{"compound": "Bi₆FeNb₃O₁₈", "space_group": "P1, no. 1", "method": "r2SCAN", "bulk elastic modulus [GPa]": 71}
{"compound": "BiIn₄Mg₅", "space_group": "P4/mmm, no. 123", "method": "r2SCAN", "unscreened Drude ħω_p [eV]": 8.40, "minimum unscreened ħω_p over polarizations [eV]": 7.08, "lowest plasmon energy [eV]": 11.70, "LSPR quality factor −ε′/ε″ (λ = 633 nm)": 1.3, "solar absorptance αs (opaque) [%]": 14, "visible light transmittance of a 10 nm film [%]": 20}